C20H22AuF6N2O6Sb [P-1] | HSE06 | calculated band gap 3.87 eV